Q: What does r2SCAN+rVV10 give for tetragonal Sr₈P₅Br [I-4]?
A: The electron effective mass m* is 0.64 m_e.

Task: estimate the r²SCAN result for monoclinic IrCoNb₂Ge₂ [Pm].
Answer: electron effective mass m* 0.29 m_e

Q: What does r2SCAN+rVV10 give for trigonal InZnNaCl₆ [P-31c]?
A: The electron effective mass m* is 0.61 m_e.

Q: What does r²SCAN give for rhombohedral La₂NaSbO₆ [R-3]?
A: The electron effective mass m* is 0.97 m_e.

Q: What does r²SCAN give for rhombohedral AuCa₂O₂Cl [R-3m] (biaxially strained by +1% in the (0001) plane)?
A: The electron effective mass m* is 0.58 m_e.

Q: What does r2SCAN+rVV10 give for tetragonal Mg₂BaAs₂ [I4/mmm]?
A: The electron effective mass m* is 0.33 m_e.

Task: estimate the r2SCAN+U result for CoAl2O4 [Fd-3m].
Answer: electron effective mass m* 4.50 m_e

Q: What does r²SCAN give for orthorhombic V₂RbSbO₈ [Pnma]?
A: The electron effective mass m* is 3.50 m_e.

Q: What does r2SCAN+rVV10 give for orthorhombic Ba₃P₂O [Pbam]?
A: The electron effective mass m* is 1.10 m_e.

Q: What does r²SCAN give for monoclinic Ag₅LiF₆ [C2/m]?
A: The electron effective mass m* is 0.48 m_e.

Task: estimate the r2SCAN+U result for monoclinic VCrNaO₅ [C2/c].
Answer: electron effective mass m* 0.31 m_e

Q: What does r2SCAN+rVV10 give for C12H15Cl2NO2S [Cc]?
A: The electron effective mass m* is 28.00 m_e.

Task: estimate the rSCAN result for rhombohedral TaRbN₂ [R-3m].
Answer: electron effective mass m* 0.47 m_e

Q: What does r2SCAN+rVV10 give for Na3As-type Na₃Sb?
A: The electron effective mass m* is 0.13 m_e.

Q: What does r2SCAN+U give for orthorhombic NiLi₂Br₄ [Cmmm]?
A: The electron effective mass m* is 3.60 m_e.

Task: estimate the HSE06 result for LiS [P63/mmc] (+3% biaxial strain in the (0001) plane).
Answer: electron effective mass m* 0.65 m_e